Crystal  Symmetry  Functional  Energy width ΔE of the hyperbolic window [eV]  Mean interband ε″ (800–2500 nm)
PrPtGa  Pnma  r2SCAN  0.00  49
Pd2CuZn3Ga3  P-62m  r2SCAN  0.00  50
Sr2Pt3AlGe4  P-4m2  r2SCAN  0.00  31
YScNiRu  P4mm  r2SCAN  0.00  48
ordered In0.25Ga0.75  P63/mmc  r2SCAN  0.00  96
TaNb2Mo  P4/mmm  r2SCAN  0.00  25
Ba3Au3P2  Cmcm  r2SCAN+rVV10  0.18  7.3
Fe2Ga  P-62m  r2SCAN  0.00  30
Ni5B3  I4/mcm  r2SCAN  0.00  48
Sr2Pd3Ag  R-3m  r2SCAN  0.00  24
YPt2GaGe  P4/nmm  r2SCAN  0.00  41
Sc4C2PS  P-6m2  r2SCAN  0.45  8.8